Computed values

Task: estimate the DFT-r2SCAN result for wolframite-type ScNbO4.
Answer: crystallographic density Dx 4.80 g/cc, energy relative to competing phases -54 meV per atom and atomization energy per atom 7.00 eV per atom

Q: What does r2SCAN+rVV10 with HSE06 band edges give for Mo on Ta's site in Ta2PdS6 (space group C2/m) (in the growth that favours it most)?
A: The ΔHf (EF = E_VBM + Eg/2) is 0.98 eV.

Task: estimate the DFT-r2SCAN result for orthorhombic intermetallic MgPtZn2 (space group Pmmn, No. 59).
Answer: magnitude of the Zn quadrupole coupling constant 7.25 MHz and highest-frequency Zn NQR line 2.03 MHz

Q: What does r2SCAN and r2SCAN+rVV10 give for Zn(NH3)CO3 (space group Pna21) (remark: signs depend on the cell's orientation)?
A: The electronic contribution to the Pockels coefficient r42 is -0.48 pm/V, the electronic contribution to the Pockels coefficient r33 is -0.26 pm/V, the electronic contribution to the Pockels coefficient r23 is -0.44 pm/V, the electronic contribution to the Pockels coefficient r13 is 0.33 pm/V and the electronic contribution to the Pockels coefficient r51 is 0.37 pm/V.